DFT results

DFT (r2SCAN) predicts that Y6NpO12 [R-3] has an electron density-of-states effective mass of 24 m0, an effective density of states in the conduction band at 300 K of 2.9e+21 cm^-3, an energy distance to the next-lowest conduction band with the same spin orientation of 0.00 eV, an exchange splitting between the conduction band minima of the two spin channels of 0.09 eV, a density-of-states mass md* for holes of 18 m0 and an effective density of states in the valence band at 300 K of 1.9e+21 cm^-3. DFT (r2SCAN) gives a Cu-on-Pt substitution (CuPt) in Ga2 Ni5 Pt1 [#139] (on 1 of 4 sublattice sites) a D(E) averaged from about 0.4 eV below to about 0.4 eV above EF of 0.632 states/eV per atom, a spin polarisation in the vicinity of the Fermi level of -51.09 %, a net spin magnetic moment per cell of 7.06 μB and a maximum local spin moment of 0.457 μB. r2SCAN+rVV10 predicts that C₃₀H₂₂N₈O₂ [#2] has a conduction-band effective mass at 10° from the a axis of 4.0 m0, a me* (4° from [11̄1̄]) of 18 m0 and a me* at 26° from the (010) plane normal of 30 m0. r2SCAN+rVV10 predicts that Ge1 Sb1 Te3 [#148] (at T = 300 K) has a 50% thermal conductivity accumulation frequency of 26 cm^-1 and a 90% thermal conductivity accumulation frequency of 62 cm^-1. DFT (r2SCAN) gives Cr1 Ni1 Pt2 [#123] a Cr 3d contribution to N(EF) in states per eV per Cr atom of 0.94, a Ni 3d contribution to N(EF) in states per eV per Ni atom of 0.86 and a Pt 5d contribution to N(EF) in states per eV per Pt atom of 0.45. DFT (r2SCAN) gives amorphous silicon magnesium oxynitride (Mg/(Si+Mg) = 0.28, N/(N+O) = 0.41) (remark: a learned potential made the glass) a DC dielectric constant of 7.788. DFT (r2SCAN) predicts that Ni6MnFe2Si3O16 [R3m] has a shear modulus of 89 GPa and a modulus of elasticity of 234 GPa. r2SCAN+U shifted to the HSE06 gap gives MnIn2F4 [I4/mmm] a n⊥c (λ = 589 nm) of 2.10 and a nc(589 nm) of 2.09. r2SCAN with HSE06 band edges gives the Ge vacancy (VGe) in clinopyroxene CaZnGe₂O₆ [#15] a zero-phonon line for hole capture in charge state -1 of 2.29 eV, a Franck–Condon shift for hole capture at charge -1 of 1.31 eV and a classical NMP hole-capture barrier (initial charge state -1) of 0.18 eV. DFT (r2SCAN) predicts that double perovskite Sr₂YbRuO₆ has a theoretical VBM–CBM gap of 0.79 eV. r2SCAN+rVV10 gives MgSe₂(100)/Te(101̄0) an ideal work of separation (W_sep) of 0.29 J/m2, a closest atomic contact across the interface of 3.15 Å and a potential step due to the interface dipole of 0.18 eV. r2SCAN+rVV10 gives AlPSe3S [P1] a B0 of 27 GPa. r2SCAN+rVV10 with HSE06 band edges predicts that an interstitial H atom (Hᵢ) in Cd1 Cu2 S1 Sn1 Te3 [#8] (remark: further charges may be stable) has a transition level ε(+/-) measured from the VBM of 0.61 eV and a transition level ε(+/-) measured down from the CBM of 0.11 eV. r2SCAN+rVV10 predicts that C₈H₄F₆N₄Zn [#172] has a shear modulus of 4.5 GPa, a modulus of elasticity of 12.6 GPa, a Poisson's ratio (μ) of 0.39, a ρ of 2.11 g/cc, a bulk modulus of 12.6 GPa and an elastic anisotropy (universal index) of 3.7. DFT (r2SCAN) gives ordered ScIn₀.₅Al₂.₅ [#38] an imaginary part of the interband dielectric function at 0.5 eV of 40, an imaginary part of the interband dielectric function at 0.75 eV of 51, an imaginary part of the interband dielectric function at 1 eV of 37, an imaginary part of the interband dielectric function at 1.25 eV of 34, an imaginary part of the interband dielectric function at 1.5 eV of 33 and an imaginary part of the interband dielectric function at 2 eV of 27. hybrid DFT (HSE06) predicts that Cl3 Ti1 [#144] has a theoretical VBM–CBM gap of 2.74 eV. mBEEF gives Hf2 Mn1 N1 [#63] a D(E) averaged from about 0.2 eV below to about 0.2 eV above EF of 0.415 states/eV per atom, a spin polarisation in the vicinity of the Fermi level of -19.19 % and a maximum local spin moment of 3.837 μB. hybrid DFT (HSE06) gives Li2 Pa1 S4 Ti1 [#10] a theoretical smallest direct gap of 0.88 eV. DFT (r2SCAN) predicts that ScTiCu4Sn2 [P4/mmm] has a DOS at the Fermi level (SOC included) of 0.37 per eV per atom. AMSET (on r2SCAN's bands) predicts that Ca1 N4 P2 [#4] (wavelength: 193, thickness: 2000, diameter: 80, bias: 5, gap: HSE06, bands: semilocal) has a μn (photodiode) of 9.3 cm² V⁻¹ s⁻¹ and a hole mobility in the photodiode of 5.1 cm² V⁻¹ s⁻¹. DFT (r2SCAN) gives the (103) surface of Sc3Zr2N4 [C2/m] a work function Φ of 2.59 eV. hybrid DFT (HSE06) predicts that PbPtO3 [Cmcm] (on the lattice of BaPtO3) has a theoretical lowest direct band-gap energy E_dir of 1.587 eV. DFT (r2SCAN) predicts that Mn7Ni2Al7 [Pmm2] (remark: the magnetic order is undecided) has a max. atomic moment of 3.58 μB, a volume magnetization μ0M of 0.81 T, an abs(P(EF)) of 26 % and an energy by which FM order is favored over the best competing order of -13 meV per magnetic atom. r2SCAN with spin–orbit coupling predicts that Sr2VN3 [Cmce] has a Seebeck coefficient α at 900 K without doping of -232 uV/K.